Computed values

formula, space group, functional, remark, result
SnSi8C, R3m, GFN1-xTB (tight binding), -, unit cell volume (hexagonal axes) 615.4 Å³; number of formula units Z 3
Y2RhAl3, R-3m, r2SCAN meta-GGA, -, unit cell volume (hexagonal axes) 344.2 Å³; number of formula units Z 3; volume per atom 19.12 Å³
Ni2CoSn, #216, r2SCAN meta-GGA, doubtful, unit cell volume (Z = 4) 207.5 Å³
ScTaO4, P21, DFT (PBE), -, unit cell volume (Z = 2) 134.1 Å³
orthorhombic tridymite (silicon(IV) oxide), #20, BKS (force field), -, unit cell volume 355.5 Å³; number of atoms in the cell 24; volume per atom 14.81 Å³
Zr3In, #194, DFT (PBEsol), -, unit cell volume (8 atoms) 172.1 Å³
CaYCuS3, #12, SevenNet-l3i5 (machine-learned potential), -, unit cell volume 508.7 Å³; number of formula units Z 4
bcc elemental antimony, -, MACE-MPA-0 (machine-learned potential), -, unit cell volume 53.62 Å³; number of atoms in the cell 2
Hf2ZrCu, P4/mmm, SevenNet-0 (machine-learned potential), -, unit cell volume 79.74 Å³; number of atoms in the cell 4
LaCu, Pm-3m, DFT (PBE), -, unit cell volume 49.18 Å³; number of formula units Z 1; volume per atom 24.59 Å³
K2UO4, I4/mmm, r²SCAN+D3(BJ), -, unit cell volume 245.4 Å³; number of formula units Z 2; volume per atom 17.53 Å³
Ti6AlSi, #187, r²SCAN+SOC, -, unit cell volume 128.0 Å³; number of formula units Z 1
HfMnGe, #129, r2SCAN meta-GGA, -, unit cell volume 100.5 Å³; number of formula units Z 2; volume per atom 16.75 Å³
Li6Ir2O7, #2, r2SCAN meta-GGA, -, unit cell volume (15 atoms) 139.5 Å³; volume per atom 9.300 Å³
SnSi4C5, I-4, DFT (PBEsol), -, unit cell volume 225.1 Å³; number of formula units Z 2; volume per atom 11.26 Å³
Zn2Ge3O8, #15, r2SCAN meta-GGA, -, unit cell volume 554.8 Å³; number of atoms in the cell 52; volume per atom 10.67 Å³